formula  symmetry  method  interfacial adhesion work W_adh with Cu(001) at the r²SCAN+rVV10 level [J/m²]  r2SCAN+rVV10 interfacial energy with Cu(001) [J/m²]  r2SCAN+rVV10 wetting ratio with Cu(001)
monoclinic Ga2Ti7O6  No. 12  r²SCAN+rVV10  1.95  1.64  0.48